Simulation summary

[r²SCAN] LuCo4B4 [P42/nmc]: size of the spin polarisation at Fermi level = 40 %
[r²SCAN] rhombohedral TaVC2 [R-3m, No. 166]: size of the spin polarisation at Fermi level = 0.0 %